Q: What does DFT (r2SCAN) give for Ca2YCu2 (P4/mbm)?
A: The interband imaginary permittivity ε″ at 3 eV is 5.8 and the interband imaginary permittivity ε″ at 5 eV is 3.5.

Task: estimate the r2SCANh result for C₇H₅NO₅ (P-1, triclinic) ((001) plane strained biaxially by +1.5%).
Answer: calculated E_g^dir 3.512 eV

Q: What does DFT (r2SCAN) give for AlAuS₂ (C2/c, monoclinic)?
A: The electron density-of-states effective mass is 0.36 m_e, the effective density of states for electrons at room temperature is 5.4e+18 cm⁻³, the spacing of the two lowest CBs is 1.97 eV, the effective mass of holes is 0.54 m_e, the hole DOS effective mass is 1.8 m_e and the effective density of states at the valence band edge at room temperature is 5.8e+19 cm⁻³.

Q: What does r2SCAN+rVV10 give for InSn4Sb7 (P-3m1)?
A: The modulus of rigidity is 25 GPa and the modulus of elasticity is 63 GPa.

Q: What does DFT (r2SCAN) give for La4NiTi2N7 (Immm)?
A: The modulus of rigidity is 66 GPa and the modulus of elasticity is 172 GPa.

Q: What does DFT (r2SCAN) give for AuPt₂Mg (I4/mmm, tetragonal)?
A: The total DOS at the Fermi energy calculated with SOC is 0.42 per eV per atom.

Task: estimate the DFT (r2SCAN) result for ZnAuV₄C₂ (P-6m2, hexagonal).
Answer: V 3d electron count per atom (filled states) 3.9, DOS-weighted average of E − E_F over occupied V 3d states -2.49 eV, Au 5d electron count per atom (filled states) 9.6, DOS-weighted average of E − E_F over occupied Au 5d states -5.09 eV, Zn 3d electron count per atom (filled states) 9.9 and DOS-weighted average of E − E_F over occupied Zn 3d states -6.97 eV

Q: What does r2SCAN+U shifted to the HSE06 gap give for MnLiKO₂ (C2/m, monoclinic)?
A: The direct absorption edge (α = 1 μm⁻¹) is 3.43 eV, the calculated energy difference ΔE (absorption onset minus band gap) is 0.14 eV, the direct absorption edge (α = 10 μm⁻¹) is 5.35 eV, the direct-transition absorption coefficient α(589 nm) is 0.00 per μm and the ideal solar cell efficiency η (thickness L = 0.5 μm, direct absorption) is 1.7 %.

Q: What does DFT (r2SCAN) give for As on Si's site next to Sb on Si's site in diamond cubic Si (Fd-3m)?
A: The complex binding energy (As_Si⁺ + Sb_Si⁺ -> (As_Si–Sb_Si)²⁺, > 0 is attractive) is -0.54 eV.

Q: What does DFT (r2SCAN) give for MgRh3In3 (R-3m)?
A: The saturation magnetic polarisation J_s is 0.047 T and the spin polarization at the Fermi level is 24 %.

Task: estimate the r2SCAN+rVV10 result for SnGa₂Cl₈ (C2/m, monoclinic).
Answer: atomic volume 27.6 Å³ per atom

Q: What does WC give for Ta₂TiCr₂C₅ (R3m, rhombohedral)?
A: The magnetic moment per atom is 0.29 μB/atom.

Task: estimate the r2SCAN+rVV10 with HSE06 band edges result for CdCN₂(01-12)/hexagonal CdS(10-10).
Answer: VBO (CdCN₂ relative to CdS) 0.25 eV and CBO (CdCN₂ relative to CdS) 1.66 eV

Task: estimate the r2SCAN+U result for DyFe₃B₄O₁₂ (P3₁21, trigonal).
Answer: stiffness coefficient c11 322 GPa, stiffness coefficient c12 148 GPa, stiffness coefficient c13 99.7 GPa, stiffness coefficient c33 211 GPa, stiffness coefficient c44 57.9 GPa and stiffness coefficient c14 21.7 GPa

Task: estimate the DFT (r2SCAN) result for GaHf₂N (R-3m, rhombohedral).
Answer: unscreened free-electron (Drude) plasma energy 4.70 eV, smallest principal value of unscreened ħω_p 4.40 eV, first (lowest) plasmon energy 16.23 eV, localised surface plasmon Q factor (−ε_1/ε_2) for 633 nm light 0.02, solar-weighted absorptance of an optically thick sample 43 % and T_vis of a 10 nm film 21 %

Q: What does DFT (PBEsol) give for Cu₄Si(110) (I4/m, tetragonal) (4.0 Å slab)?
A: The workfunction is 4.41 eV.

Task: estimate the MACE-MPA-0 (machine-learned potential) result for ZnCu₂Sc₃ (P4/mmm, tetragonal) (uniaxially strained by +0.5% along [110]).
Answer: energy relative to the unstrained structure 0.154 meV per atom and stress along the uniaxial loading direction (positive for tension) 0.556 GPa

Task: estimate the DFT (r2SCAN) result for aluminium antimonate (I4₁md, tetragonal) (remark: signs depend on the cell's orientation).
Answer: second-harmonic generation coefficient d33 0.76 pm/V and second-harmonic generation coefficient d31 0.00 pm/V

Task: estimate the HSE06 with spin–orbit coupling result for n-type carriers in 2H-tungsten(IV) sulfide.
Answer: absolute Seebeck coefficient S(T = 300 K) at doping level N = 1e+18 cm⁻³ -630 μV K⁻¹, absolute Seebeck coefficient S(T = 300 K) at doping level N = 1e+19 cm⁻³ -432 μV K⁻¹, absolute Seebeck coefficient S(T = 300 K) at doping level N = 1e+20 cm⁻³ -238 μV K⁻¹ and absolute Seebeck coefficient S(T = 300 K) at doping level N = 1e+21 cm⁻³ -74 μV K⁻¹

Q: What does DFT (r2SCAN) give for Zr₆CON₂ (R3, rhombohedral)?
A: The Zr 4d electron count per atom (filled states) is 2.8, the DOS-weighted average of E − E_F over occupied Zr 4d states is -2.33 eV, the C 2p electron count per atom (filled states) is 3.2, the DOS-weighted average of E − E_F over occupied C 2p states is -3.22 eV, the O 2p electron count per atom (filled states) is 4.9 and the DOS-weighted average of E − E_F over occupied O 2p states is -6.71 eV.

Q: What does DFT (r2SCAN) give for DyPdAl (Pnma)?
A: The interband imaginary permittivity ε″ at 3 eV is 8.8 and the interband imaginary permittivity ε″ at 5 eV is 7.7.

Q: What does HISS+SOC give for AlIn₂As₂Sb(100) (I-4m2, tetragonal) (6.5 Å slab)?
A: The calculated E_g^dir is 1.209 eV.

Task: estimate the DFT (r2SCAN) result for In₄NiSc₅ (P4/mmm, tetragonal).
Answer: interband ε_2 averaged over 800–2500 nm 23

Q: What does r2SCAN+rVV10 give for a self-trapped hole in LiMg2InSe4 (Pmn21)?
A: The trapping energy is 0.08 eV, the level position above the VBM is 0.78 eV and the lattice distortion energy is 0.70 eV.